Simulation summary

Q: What does r2SCAN give for AuIrS2 [R-3m] (at 300 K)?
A: The κL along a in a single 100 nm grain is 16 W/(m·K), the phonon thermal conductivity in the b direction inside one 100 nm grain is 16 W/(m·K) and the single-grain lattice thermal conductivity κl (c axis, 100 nm grain) is 14 W/(m·K).

Task: estimate the a dielectric-dependent hybrid with spin–orbit coupling result for the interface of calcium stannate with Ba0.5Pb0.5TiO3 on GdScO3(001) (remark: this method failed a lab check: barrier for electrons).
Answer: conduction band offset Ec(Ba0.5Pb0.5TiO3) − Ec(CaSnO3) -0.694 eV

Q: What does r2SCAN give for ZrIrZn2 [Pmmn, orthorhombic]?
A: The electric field gradient Vzz at Zr is 8.72 ×10²¹ V/m², the EFG asymmetry parameter η at the Zr site is 0.52, the unsigned quadrupole coupling constant (QCC) of Zr is 37.1 MHz, the maximum zirconium nuclear quadrupole resonance (NQR) frequency is 10.6 MHz, the electric field gradient Vzz at Zn is -3.88 ×10²¹ V/m² and the EFG asymmetry parameter η at the Zn site is 0.81.

Task: estimate the r²SCAN+rVV10 result for Fr2AuBr [R-3m, rhombohedral].
Answer: Au 5d orbital occupancy per atom 10, band center ε_5d − E_VBM of occupied Au states -1.20 eV, Br 4p orbital occupancy per atom 5.8 and band center ε_4p − E_VBM of occupied Br states -1.45 eV

Q: What does PBEsol give for CaZn7O8 [P3m1, trigonal] (+2.25% biaxial strain parallel to (10-10), zero out-of-plane strain)?
A: The lowest zone-centre optic mode frequency (negative when imaginary) is 87.31 cm⁻¹.

Q: What does HSE06 give for dirubidium chromium tetrachloride [Cmce, orthorhombic]?
A: The calculated VBM–CBM gap is 2.88 eV.

Task: estimate the r²SCAN+DMFT at 600 K with a fixed double counting, paramagnetic, with an assumed rate for phonons result for Co20Al3B6 [Fm-3m].
Answer: electrical resistivity at 600 K from dynamical mean-field theory 89 μΩ·cm

Task: estimate the AM05 result for TiVNi2Ge4 [I4/mmm].
Answer: electronic density of states near the Fermi level (within about 0.4 eV) 0.728 states/eV per atom

Q: What does r²SCAN+rVV10 give for CsAlP2SeS6 [C2, monoclinic]?
A: The CBM effective mass is 1.50 m₀.

Task: estimate the r2SCAN result for Sr2CaBN3 [P4/mmm].
Answer: ΔHf -1.14 eV per atom

Task: estimate the r2SCAN result for Ba3SrMg2Si4O14 [Cm, monoclinic] (remark: without LO-TO splitting).
Answer: ω_max(Γ) 988 cm⁻¹

Task: estimate the r²SCAN+rVV10 result for Ag2GaSnSe4 [I-4, tetragonal].
Answer: spontaneous magnetization 0.024 T and spin polarization P at the Fermi energy 18 %